Simulation summary

crystal; symmetry; case; functional; calculated band gap Eg [eV]; measured
ZnTa2O6; P42/mnm; -; DFT-r2SCAN; 3.39; ZnTa2O6 (Pbcn): band gap 4.36 eV
SrBe2P2; I4/mmm; (100) surface, 9.1 Å film; DFT-HSE06; 0.65; -